Calculated properties

- Sc(NO3)3 (P21/c): r2SCAN+rVV10 principal component of the electric field gradient at the scandium site -2.44 ×10²¹ V/m², Sc-site field-gradient asymmetry parameter 0.93, Sc quadrupolar coupling constant C_Q (absolute value) 13.0 MHz, highest Sc NQR frequency 2.52 MHz
- hexagonal Ti₅P₃O (P6₃/mcm, hexagonal): r²SCAN principal component of the electric field gradient at the phosphorus site 4.85 ×10²¹ V/m², P-site field-gradient asymmetry parameter 0.34, principal component of the electric field gradient at the oxygen site -0.92 ×10²¹ V/m², O-site field-gradient asymmetry parameter 0.00, O quadrupolar coupling constant C_Q (absolute value) 0.569 MHz, highest O NQR frequency 0.171 MHz
- orthorhombic SrGa₄O₇ (Pmn2₁, orthorhombic): r²SCAN principal component of the electric field gradient at the strontium site 3.87 ×10²¹ V/m², Sr-site field-gradient asymmetry parameter 0.57, Sr quadrupolar coupling constant C_Q (absolute value) 28.5 MHz, highest Sr NQR frequency 4.62 MHz
- Nb4FeSi (I422): r²SCAN principal component of the electric field gradient at the niobium site 4.55 ×10²¹ V/m², Nb-site field-gradient asymmetry parameter 0.83, Nb quadrupolar coupling constant C_Q (absolute value) 35.2 MHz, highest Nb NQR frequency 5.53 MHz, principal component of the electric field gradient at the iron site -1.08 ×10²¹ V/m², Fe-site field-gradient asymmetry parameter 0.58
- triclinic Mg₂In₂Bi₃ (P1̄, triclinic): r2SCAN+rVV10 principal component of the electric field gradient at the magnesium site -0.79 ×10²¹ V/m², Mg-site field-gradient asymmetry parameter 0.29, Mg quadrupolar coupling constant C_Q (absolute value) 3.80 MHz, highest Mg NQR frequency 1.12 MHz, principal component of the electric field gradient at the indium site -8.08 ×10²¹ V/m², In-site field-gradient asymmetry parameter 1
- monoclinic ordered In₁.₇₅Ga₀.₂₅Bi (C2/m, monoclinic): r2SCAN+rVV10 principal component of the electric field gradient at the gallium site 17.0 ×10²¹ V/m², Ga-site field-gradient asymmetry parameter 0.09, Ga quadrupolar coupling constant C_Q (absolute value) 70.5 MHz, highest Ga NQR frequency 35.3 MHz
- tetragonal Mg₃WRh₄ (I4/mmm, tetragonal): r²SCAN principal component of the electric field gradient at the tungsten site -1.11 ×10²¹ V/m², W-site field-gradient asymmetry parameter 0.00, principal component of the electric field gradient at the rhodium site 3.87 ×10²¹ V/m², Rh-site field-gradient asymmetry parameter 0.22
- monoclinic Rb₂Cu₃NiF₁₂ (C2, monoclinic): r2SCAN+U principal component of the electric field gradient at the rubidium site 1.02 ×10²¹ V/m², Rb-site field-gradient asymmetry parameter 0.70, Rb quadrupolar coupling constant C_Q (absolute value) 3.30 MHz, highest Rb NQR frequency 1.78 MHz, principal component of the electric field gradient at the nickel site -1.45 ×10²¹ V/m², Ni-site field-gradient asymmetry parameter 0.45